Computed values

Q: What does r²SCAN give for the (101) surface of Zr2NbPd (P4/mmm) (ending in Nb over Zr and, on the other side, ending in Zr over Pd)?
A: The mean surface energy is 1.97 J/m² and the mean tensile surface stress averaged over directions is 1.2 N/m.

Q: What does r²SCAN give for the (101) face of W3P (I-42m) (outermost layer 2 P, subsurface W and, on the other side, outermost layer W, subsurface W and W)?
A: The mean surface energy is 2.54 J/m² and the mean tensile surface stress averaged over directions is 2.8 N/m.

Q: What does r²SCAN give for the (101) face of BeZnGe2As4 (I-42m) (outermost layer a half-occupied layer of As, subsurface Ge and, on the other side, outermost layer a half-occupied layer of As, subsurface Zn)?
A: The mean surface energy is 1.02 J/m² and the mean tensile surface stress averaged over directions is 1.8 N/m.

Q: What does r²SCAN give for the (10-11) surface of CoRu3 (P-6m2) (ending in Co over Ru and, on the other side, ending in Ru over Ru and Ru)?
A: The mean surface energy is 2.90 J/m² and the mean tensile surface stress averaged over directions is 1.7 N/m.

Task: estimate the r²SCAN result for the (100) surface of Ca4AuSn3 (P4/mmm) (ending in Ca (out of 4 Ca) over 2 Sn (out of AuSn3) and 4 Ca and, on the other side, ending in AuSn (out of AuSn3) over 3 Ca (out of 4 Ca) and AuSn3).
Answer: mean surface energy 0.89 J/m² and mean tensile surface stress averaged over directions 0.3 N/m

Q: What does r²SCAN give for the (101) surface of Fe6SnSi (P4/mmm) (ending in half a plane of Fe over 2 Fe and, on the other side, ending in half a plane of Fe over Fe and SnSi)?
A: The mean surface energy is 1.85 J/m² and the mean tensile surface stress averaged over directions is 0.8 N/m.